Calculated properties

1. NiIrAs6 in C2/m: r2SCAN E_above_hull 40 meV/atom, cohesive energy 3.94 eV atom⁻¹, total density of states (TDOS) at E_F 0.38 per eV per atom, γ_bare 7.28 mJ/(mol K²), volumetric mass density 7.75 g/cm³, ΔE_f with SOC -0.310 eV atom⁻¹
2. Sc5Mg4Al in P4/mmm: r2SCAN E_above_hull 12 meV/atom, cohesive energy 3.19 eV atom⁻¹, total density of states (TDOS) at E_F 0.80 per eV per atom, γ_bare 18.7 mJ/(mol K²), volumetric mass density 2.59 g/cm³
3. Sc3Ni2Au in P4/mmm: r2SCAN E_above_hull 15 meV/atom, cohesive energy 4.72 eV atom⁻¹, total density of states (TDOS) at E_F 0.69 per eV per atom, γ_bare 9.72 mJ/(mol K²), volumetric mass density 7.38 g/cm³, ΔE_f with SOC -0.597 eV atom⁻¹
4. Ni2Al3 in I4/mmm: PBEsol+DMFT Sommerfeld coefficient 2.990 mJ/(mol K²)
5. LiNbO3-type LiTaO3: r2SCAN 50 K vibrational entropy 4.5 J/(mol K), 100 K vibrational entropy 19.0 J/(mol K), 200 K vibrational entropy 56.5 J/(mol K), 298 K vibrational entropy 90.0 J/(mol K), 600 K vibrational entropy 164.0 J/(mol K), 1000 K vibrational entropy 224.5 J/(mol K) [observed: standard entropy = 90 J/(mol K) (hexagonal, 298 K)]
6. SrAu5 in P6/mmm: r2SCAN E_above_hull 0.0 meV/atom, cohesive energy 3.64 eV atom⁻¹, total density of states (TDOS) at E_F 0.34 per eV per atom, γ_bare 4.74 mJ/(mol K²), volumetric mass density 13.92 g/cm³, ΔE_f with SOC -0.490 eV atom⁻¹
7. NiB4 in R-3m, -0.8% biaxial strain in the (0001) plane: PBEsol+DMFT Sommerfeld coefficient 1.875 mJ/(mol K²)
8. PrSF in P4/nmm: r2SCAN 50 K vibrational entropy 5.7 J/(mol K), 100 K vibrational entropy 23.1 J/(mol K), 200 K vibrational entropy 58.5 J/(mol K), 298 K vibrational entropy 84.3 J/(mol K), 600 K vibrational entropy 134.1 J/(mol K), 1000 K vibrational entropy 171.9 J/(mol K)
9. ScTiGe in P4/nmm: r2SCAN E_above_hull 0.0 meV/atom, cohesive energy 5.00 eV atom⁻¹, total density of states (TDOS) at E_F 0.63 per eV per atom, γ_bare 4.44 mJ/(mol K²), volumetric mass density 4.93 g/cm³
10. scrutinyite-type SnO2: r2SCAN Cv (T = 50 K) 6.3 J/(mol K), Cv (T = 100 K) 20.1 J/(mol K), Cv (T = 200 K) 42.3 J/(mol K), Cv (T = 298 K) 55.2 J/(mol K), Cv (T = 600 K) 68.7 J/(mol K), Cv (T = 1000 K) 72.6 J/(mol K) [observed: SnO2 (P42/mnm): heat capacity = 53.2 J/(mol K) (298.15 K)]
11. Zn3BeSi2O8 in R3: first-order quasi-harmonic phonons in HSE06 (with r2SCAN's k-mesh correction) HSE06 bulk modulus (Reuss average) at 300 K 140.0 GPa, HSE06 mean CLTE, 300 K to 1000 K 4.0 ppm/°C, α_L (directional avg., 300 K, HSE06) 2.3 ppm/°C, average Grüneisen parameter at 300 K (HSE06) 0.39, C_p(300 K) from HSE06 234 J/(mol K), thermal pressure coefficient γ_V at 300 K calculated with HSE06 0.95 MPa/K
12. CaRuAsF in P4/nmm, (100) slab, d_slab = 6.0 Å: PBEsol+DMFT Sommerfeld coefficient 4.924 mJ/(mol K²)
13. Y2IrCoZn in Imm2: PBEsol+DMFT Sommerfeld coefficient 11.225 mJ/(mol K²)
14. Ag5Au6 in C2/m: r2SCAN E_above_hull 62 meV/atom, cohesive energy 3.18 eV atom⁻¹, total density of states (TDOS) at E_F 0.26 per eV per atom, γ_bare 6.8 mJ/(mol K²), volumetric mass density 14.4 g/cm³, ΔE_f with SOC -0.007 eV atom⁻¹
15. CaCu2 in P6/mmm: r2SCAN E_above_hull 41 meV/atom, cohesive energy 3.36 eV atom⁻¹, total density of states (TDOS) at E_F 0.39 per eV per atom, γ_bare 2.76 mJ/(mol K²), volumetric mass density 4.79 g/cm³
16. Sc8Fe2Ag in Imm2: r2SCAN E_above_hull 82 meV/atom, cohesive energy 4.05 eV atom⁻¹, total density of states (TDOS) at E_F 0.77 per eV per atom, γ_bare 20.0 mJ/(mol K²), volumetric mass density 4.19 g/cm³
17. Cu5Ge in C2/m: r2SCAN E_above_hull 17 meV/atom, cohesive energy 3.87 eV atom⁻¹, total density of states (TDOS) at E_F 0.28 per eV per atom, γ_bare 4.02 mJ/(mol K²), volumetric mass density 8.98 g/cm³
18. Sr4Dy2NiAl2O11 in Immm: first-order quasi-harmonic phonons in HSE06 (with r2SCAN's k-mesh correction) α_L (directional avg., 300 K, HSE06) 12.0 ppm/°C, HSE06 mean CLTE, 300 K to 1000 K 13.4 ppm/°C, average Grüneisen parameter at 300 K (HSE06) 1.95, thermal pressure coefficient γ_V at 300 K calculated with HSE06 5.13 MPa/K, HSE06 bulk modulus (Reuss average) at 300 K 138.4 GPa, C_p(300 K) from HSE06 406 J/(mol K)
19. Ir4InBi12 in Im-3: r2SCAN+rVV10 E_above_hull 15 meV/atom, cohesive energy 3.79 eV atom⁻¹, total density of states (TDOS) at E_F 0.32 per eV per atom, γ_bare 12.9 mJ/(mol K²), volumetric mass density 12.23 g/cm³, ΔE_f with SOC 0.018 eV atom⁻¹
20. Y8C3O2 in C2/m: r2SCAN E_above_hull 34 meV/atom, cohesive energy 6.00 eV atom⁻¹, total density of states (TDOS) at E_F 0.48 per eV per atom, γ_bare 14.8 mJ/(mol K²), volumetric mass density 5.03 g/cm³
21. Hf2FeIn in P4/mmm: PBEsol+DMFT Sommerfeld coefficient 11.104 mJ/(mol K²)
22. Ti3Be2Si3 in Cmcm: PBEsol+DMFT at 600 K with a fixed double counting percentage of magnetic-ion-derived states at the poorer edge of the DMFT gap E_g, reported as 0 if E_g is zero or set by a wide band 0.00 %, electronic heat capacity coefficient by DMFT 6.64 mJ/(mol K²)
23. GdNiGe3 in Cmmm: r2SCAN E_above_hull 0.0 meV/atom, cohesive energy 4.66 eV atom⁻¹, total density of states (TDOS) at E_F 0.24 per eV per atom, γ_bare 2.80 mJ/(mol K²), volumetric mass density 7.97 g/cm³
24. Ta2RhAu in P4/mmm: r2SCAN E_above_hull 72 meV/atom, cohesive energy 6.47 eV atom⁻¹, total density of states (TDOS) at E_F 0.83 per eV per atom, γ_bare 7.84 mJ/(mol K²), volumetric mass density 16.72 g/cm³, ΔE_f with SOC -0.294 eV atom⁻¹